Simulation summary

formula; symmetry; system; method; result
orthorhombic Cu1 Gd2 O4; Cmce, #64; (311)-oriented surface, terminated by half a plane of O, with 2 O and Gd₂O beneath; r2SCAN; perpendicular relaxation of the outermost oxygen atoms away from the slab's central plane -0.44 Å
cubic Se1 Te1 Zr1; F4̄3m, #216; -; r2SCAN; "isotropic shear modulus μ (Hill approximation) 19.62 GPa; VRH Young's modulus 49.44 GPa; single-crystal elastic constant C11 54.74 GPa; single-crystal elastic constant C12 24.05 GPa; single-crystal elastic constant C44 23.13 GPa; Poisson's ratio (Voigt–Reuss–Hill average) 0.260"